{"compound": "Ba3FeIr2O9", "space_group": "P63/mmc", "system": "(10-10) surface, ending in half a plane of Ba2Fe2 over O", "method": "r2SCAN", "directionally averaged tensile surface stress [N/m]": 0.3}
{"compound": "(001) YCoC surface", "space_group": "P4₂/mmc", "system": "half a layer of CoC termination above Y", "method": "r2SCAN", "directionally averaged tensile surface stress [N/m]": 0.3}